Simulation summary

Mg3CoPd12 (P4/mmm) by r2SCAN meta-GGA → net moment 0.00 μB/atom
luzonite-type In3GaAs4 (P-43m) by r2SCAN+rVV10 → net moment 0.00 μB/atom